BLYP gives LiNb3O8 in P21/c a formation energy per atom of -2.79 eV/atom. TM gives Ni3Cu in C2/m (remark: doubtful: it includes the strain energy of another functional's geometry) a formation energy per atom of 0.03 eV/atom. r2SCAN gives BaMg6Ag4 in P-6m2 a formation energy per atom of -0.17 eV/atom. r2SCAN predicts that trigonal sodium magnesium ruthenium chloride (NaMgRuCl6) in P-31c has a formation energy per atom of -1.52 eV/atom. r²SCAN+U+rVV10 predicts that monoclinic chromium rhodium bromide (CrRhBr6) in C2 has a formation energy per atom of -0.78 eV/atom. r²SCAN+rVV10 predicts that monoclinic La2NIBr2 in C2/m has a formation energy per atom of -2.07 eV/atom. PET-OMat-S (machine-learned potential) predicts that ZnHg2SSe2 in P3m1 has a formation energy per atom of -0.13 eV/atom. PBE+U gives kotoite-type Ni3(BO3)2 a formation energy per atom of -1.90 eV/atom. r²SCAN+rVV10 gives monoclinic C14H12BrF3O2 in P21 a formation energy per atom of -0.36 eV/atom. r2SCAN predicts that Sc4GaPSe2 in P2/m has a formation energy per atom of -1.51 eV/atom. rVV10 gives trigonal sodium lithium tantalum sulfide (NaLiTa2S4) in P-3m1 a formation energy per atom of -1.33 eV/atom. HSE06 gives orthorhombic AgB3O5 in P212121 a formation energy per atom of -2.10 eV/atom. r2SCAN gives monoclinic sodium gallium hafnium telluride (NaGaHfTe4) in Cm a formation energy per atom of -0.74 eV/atom. LDA gives orthorhombic titanium aluminum boride (Ti3AlB4) in Pmmm (remark: doubtful: it includes the strain energy of another functional's geometry) a formation energy per atom of -0.91 eV/atom. r2SCAN predicts that tetragonal manganese cobalt zinc carbide (MnCo2ZnC) in P4/mmm has a formation energy per atom of 0.03 eV/atom. r2SCAN predicts that orthorhombic Cu-Au-Zn compound Cu2Au3Zn in Cmmm has a formation energy per atom of -0.12 eV/atom. r²SCAN+SOC predicts that monoclinic barium strontium tin telluride (BaSrSn2Te4) in P2/m has a formation energy per atom of -1.09 eV/atom. r2SCAN gives SrHf4(AsO4)6 in R-3 a formation energy per atom of -2.36 eV/atom. r2SCAN gives hexagonal Ti-Pt-Cu-Ga compound Ti2PtCuGa2 in P-6m2 a formation energy per atom of -0.62 eV/atom. r²SCAN+rVV10 gives monoclinic silver osmium chloride (AgOsCl5) in C2/c a formation energy per atom of -0.61 eV/atom. Experiment gives NiCO3 (R-3c) a formation enthalpy of -664 kJ/mol (298 K). optB88-vdW gives calcite-type NiCO3 a formation energy per atom of -1.27 eV/atom. r²SCAN+rVV10 gives GaP3N6 in P21/c a formation energy per atom of -0.59 eV/atom. r2SCAN gives tetragonal Mn-Rh-Pt compound MnRhPt6 in P4/mmm a formation energy per atom of -0.25 eV/atom. PBEsol predicts that CuIn4Sb4S in R3m has a formation energy per atom of 0.00 eV/atom. r²SCAN+rVV10 gives triclinic GeSe3S in P1 a formation energy per atom of -0.19 eV/atom. r2SCAN predicts that orthorhombic Ti-Pt-Zn compound Ti5Pt6Zn in Immm has a formation energy per atom of -0.94 eV/atom. PET-OMat-S (machine-learned potential) gives rhombohedral iron iridium boride (Fe2IrB3) in R32 a formation energy per atom of -0.19 eV/atom. r2SCAN gives orthorhombic strontium ruthenium boride (Sr2Ru5B4) in Fmmm a formation energy per atom of -0.27 eV/atom. HSE06 predicts that tetragonal La-Ir-Sn compound LaIrSn3 in I4mm has a formation energy per atom of -0.68 eV/atom. r²SCAN+rVV10 gives monoclinic silver nickel telluride (AgNiTe4) in P2/m a formation energy per atom of -0.10 eV/atom. In experiments on ZnCr2O4 (Fd-3m), the formation enthalpy is -1548.1 kJ/mol (298 K). PBE+D3 gives ZnCr2O4 in Fd-3m a formation energy per atom of -1.88 eV/atom. r2SCAN gives orthorhombic Ag2CdSiSe4 in Pmn21 a formation energy per atom of -0.45 eV/atom.